Simulation summary

We ran r2SCAN on the sodium palladium indium fluoride NaPdInF6 in P-31c, #163 and found that its mean Bader charge (Na) is 0.92 e, its mean Bader charge (Pd) is 1.31 e, its mean Bader charge (In) is 2.18 e and its mean Bader charge (F) is -0.73 e. When BaClO2Sb in Cmcm, #63 is calculated with r2SCAN, the mean Bader charge (Ba) is 1.62 e, the mean Bader charge (Sb) is 1.87 e, the mean Bader charge (O) is -1.33 e and the mean Bader charge (Cl) is -0.83 e.